Calculated properties

According to r²SCAN+rVV10, from the Fermi surface, LiAlH (P4/mmm) has a mean plasma frequency of 6.31 eV.
At the PBEsol level, Al2AsSb (P-4m2) shows an elastic constant C13 of 46.40 GPa, an elastic constant C33 of 91.82 GPa, an elastic constant C44 of 42.18 GPa, a Poisson's ratio (Hill average) of 0.272, a Vickers hardness (empirical estimate) of 5.008 GPa and a longitudinal speed of sound in a polycrystal of 5.144 km/s.
At the PBEsol level, ScYAl2N4 (R3m) shows a shear modulus (Hill average) of 138.2 GPa, a Young's modulus (Hill average) of 340.8 GPa, an elastic constant C11 of 398.0 GPa, an elastic constant C12 of 132.3 GPa and an elastic constant C13 of 93.37 GPa.
According to r2SCAN, NaCa2ReO6 (R-3) has a net moment of 0.00 μB per atom.